Calculated properties

Calculations on orthorhombic Ti3PN in Cmcm, orthorhombic with r²SCAN yield a r2SCAN electron-phonon resistivity at 300 K in the lowest-resistivity direction, including any SOC correction of 25.74 micro-ohm cm. Calculations on triclinic Mn3Fe2Sn(PO4)6 in P1, triclinic with r2SCAN+U yield a modulus of rigidity (G) of 54.3 GPa, a Young's modulus (Y) of 144 GPa, a Poisson coefficient of 0.32, a volumetric mass density of 3.66 g/cc, a bulk modulus under hydrostatic loading of 135 GPa and an A^U of 0.14. Calculations on Cu6AlGe in Pmm2 with r²SCAN yield a phonon energy at which the cumulative resistivity at 77 K reaches 50% of its total of 14 meV. With r²SCAN, we obtain for tetragonal NiCu5Zn2 in P4/mmm, tetragonal a N(E_F) of 0.37 per eV per atom. With r²SCAN, we obtain for LuAu2In in Fm-3m a density of states at the Fermi level with spin-orbit coupling of 0.38 per eV per atom. With r2SCAN shifted to the HSE06 gap, we obtain for tetragonal K3Ca2H7 in I4/mmm, tetragonal a n(0) of 1.63, a high-frequency dielectric constant of 2.67, an index of refraction n for 589 nm light of 1.68, a long-wavelength birefringence of 0.009, a Δn at 589 nm of 0.012 and an Abbe coefficient of 20. Calculations on rhombohedral Zr15WO9N16(0001) surface in R3, rhombohedral with r²SCAN yield a surface energy per unit area of 1.43 J/m2. With HSE, we obtain for Ca on the Na site in cubic Na2PtH6 in Fm-3m, cubic a trap level E_t − E_v (1+/0) of 4.48 eV and a trap depth E_c − E_t (1+/0) of 0.13 eV. With MVS, we obtain for zircon-type GdVO4 (uniaxially strained by -1.6% along [001]) a total magnetic moment per atom of 1.17 μB/atom. With r²SCAN, we obtain for wakefieldite-(Nd) (NdVO4) an electron Fröhlich parameter α_e of 2.68, a polaron binding energy for electrons of 168 meV, an electron effective mass including polaronic renormalisation of 1.9 mₑ, a hole–LO-phonon Fröhlich coupling α_h of 6.13 and an averaged LO-phonon energy E_LO of 61 meV. With r²SCAN, we obtain for MnPt2Sn4 in R-3m a cell volume per atom of 21.6 A^3/atom. With r²SCAN, we obtain for a neutral Ga vacancy defect in orthorhombic Fe13Ga3 in Amm2, orthorhombic (2b position, fractional coordinates (0.5, 0, 0.53), gallium-rich conditions) an unrelaxed defect formation energy of 2.58 eV.